First-principles data

compound & space group & functional & remark & formation energy [eV/atom] & measured \\
\hline
InTeI & Pca21 & HSE06+D3 & - & -0.47 & - \\
AuPd2CuSn2 & #164 & PBE & doubtful: it includes the strain energy of another functional's geometry & -0.24 & - \\
UON & #166 & PBEsol & - & -2.38 & - \\
GdTa3C4 & #166 & r2SCAN & - & -0.62 & - \\
MoTc3AlB4 & Pmm2 & r2SCAN & - & -0.46 & - \\
ThAu2In & Fm-3m & r2SCAN & - & -0.70 & - \\
Ti5GaSb2 & #140 & r2SCAN & - & -0.61 & - \\
SrRu2Ge2 & I4/mmm & r2SCAN & - & -0.55 & - \\
NaMgPO4 & #4 & r2SCAN+rVV10 & - & -2.69 & - \\
CsMn3CoP3 & Pmm2 & r2SCAN & - & -0.55 & - \\
1T-NbTe2 & #164 & r2SCAN+rVV10 & - & -0.51 & - \\
AlPSe4 & I222 & r2SCAN+rVV10 & - & -0.45 & - \\
Ba2CuO2Br & #166 & LDA & doubtful: it includes the strain energy of another functional's geometry & -2.26 & - \\
FeN4 & #2 & r2SCAN & - & 0.51 & - \\
BaH2S2 & #166 & r2SCAN & - & -1.04 & - \\
alpha-GeTe & - & MACE-MPA-0 (machine-learned potential) & - & -0.12 & formation enthalpy = -7.8 kcal/mol (298 K) \\
Hg2GeSe4 & #82 & HSEsol & - & -0.33 & - \\
RuRhTi2 & #123 & PW91 & doubtful: it includes the strain energy of another functional's geometry & -0.74 & - \\
Mn2Ni4InSn & #166 & r2SCAN & - & -0.23 & - \\
Mn2AlSi & #139 & r2SCAN & - & -0.31 & - \\
AgPbBiSe3 & #156 & r2SCAN+rVV10 & - & -0.43 & - \\
NaIr2As2 & I4/mmm & r2SCAN+rVV10 & - & -0.39 & - \\
La3Cd2I & #123 & PBE & - & -0.52 & - \\
KAsF6 & #163 & HSE06 & - & -2.55 & - \\